Task: estimate the r²SCAN result for AlNb3(AsO4)6 (R3).
Answer: powder d 1.15 pm/V, largest d with pump and harmonic polarised alike 1.99 pm/V and Miller ratio 0.085 pm/V

Q: What does PET-OMat-S (machine-learned potential) give for manganese aluminum (MnAl) (P4/mmm, #123) (+1.5% uniaxial deformation along [110])?
A: The volume is 13.4 Å³ per atom.

Task: estimate the r2SCAN with HSE06's shift result for 27.4Ta2O5-48.4ZrO2-24.2TiO2 glass (mol%) (remark: a learned potential made the glass).
Answer: calculated Tauc gap 4.427 eV and refractive index at 633 nm 2.214

Q: What does r2SCAN+rVV10 give for Tl2MnSnSe4 (I-42m)?
A: The volume is 27.2 Å³ per atom.

Q: What does r2SCAN+D3(BJ)-ATM give for hawleyite (cadmium(II) sulfide)?
A: The calculated band gap is 1.57 eV.
Experiment gives it a band gap of 2.4 eV (zincblende, 300 K, direct).

Task: estimate the r²SCAN result for Cu2Pt5Ge (Pbam, #55).
Answer: reflectance (450 nm) 54 %, reflectance (550 nm) 60 %, reflectance (633 nm) 64 % and reflectance (650 nm) 64 %

Task: estimate the r²SCAN result for the (11-20) Ga2Ru3Hf surface (P-3m1, #164) (outermost layer Ga2Ru3Hf, subsurface Ga2Ru3Hf).
Answer: surface energy 2.18 J/m²

Q: What does r²SCAN give for Ti4C2S (Cmcm, #63)?
A: The permittivity at 633 nm (ε1) is -0.23 and the permittivity at 633 nm (ε2) is 18.

Task: estimate the r²SCAN result for AgZn3F8 (Cm).
Answer: magnetisation 0.073 T

Task: estimate the r2SCAN+rVV10 result for Pm-3m KMgF3(100) covered by R-3m NaTmS2(10-14).
Answer: work of separation 0.923 J/m², shortest distance across 2.49 Å and interface dipole 0.904 eV

Task: estimate the r2SCAN+rVV10 result for C11H9ClN2 (P-1, #2).
Answer: shear modulus 5.8 GPa, Young's modulus 15.2 GPa, Poisson ratio 0.30, density 1.51 g/cm³, hydrostatic bulk modulus 11.6 GPa and universal anisotropy index 2.1

Task: estimate the r²SCAN result for RhPtCa2O6 (C2/m, #12) (at T = 300 K).
Answer: median free path (heat carriers) 38 nm, median speed (heat carriers) 3.3 km/s and median lifetime (heat carriers) 12 ps

Task: estimate the r2SCAN+rVV10 result for Sb17Te51Se32 glass (remark: a learned potential made the glass; this method failed its lab check; its conductivities tend to be low).
Answer: Allen-Feldman thermal conductivity (600 K) 0.157 W/(m K)

Task: estimate the r²SCAN result for Hf2CSe (R3m, #160).
Answer: volume 15.8 Å³ per atom

Q: What does r²SCAN give for Pb2SnSi5 (Cm, #8)?
A: The volume is 26.3 Å³ per atom.

Task: estimate the r²SCAN result for Ti2MnCu (P4/mmm).
Answer: bulk modulus 166 GPa

Task: estimate the r2SCAN+rVV10 result for Sr2SiSe4 (Pnma, #62).
Answer: mean Bader basin volume (Sr) 20.3 Å³, mean Bader basin volume (Si) 8.4 Å³ and mean Bader basin volume (Se) 42.2 Å³

Q: What does r²SCAN give for the (100) surface of NaBaAgSnSe4 (I-4) (11.1 Å film)?
A: The surface ionization energy is 5.78 eV.

Task: estimate the r²SCAN result for Be4BaLi2O6 (P4/ncc, #130).
Answer: mean Bader basin volume (Li) 2.9 Å³, mean Bader basin volume (Ba) 21.3 Å³, mean Bader basin volume (Be) 1.4 Å³ and mean Bader basin volume (O) 14.1 Å³

Q: What does r²SCAN give for PdCaP (I41md, #109)?
A: The volume is 19.7 Å³ per atom.

Q: What does r²SCAN give for Cs2Tl3Sb (C2/c)?
A: The resistivity times mean free path along worst axis is 537 ×10⁻¹⁶ Ω m².

Q: What does HSE06 + spin-orbit coupling give for hole-type charge carriers in hafnium diphosphide (HfP2) (Pnma, #62)?
A: The Seebeck coefficient at 600 K (doping 1e+18 per cm³) is 2 μV/K, the Seebeck coefficient at 600 K (doping 1e+19 per cm³) is 2 μV/K, the Seebeck coefficient at 600 K (doping 1e+20 per cm³) is 3 μV/K and the Seebeck coefficient at 600 K (doping 1e+21 per cm³) is 14 μV/K.

Q: What does MVS give for Cd2MgZn3Se6 (P1)?
A: The hole mass (harmonic mean over directions) is 0.399 m_e.

Q: What does r2SCAN with HSE06's shift give for 59.2HfO2-18.3Y2O3-22.5ZrO2 glass (mol%) (remark: a learned potential made the glass)?
A: The calculated Tauc gap is 5.388 eV and the refractive index at 633 nm is 2.079.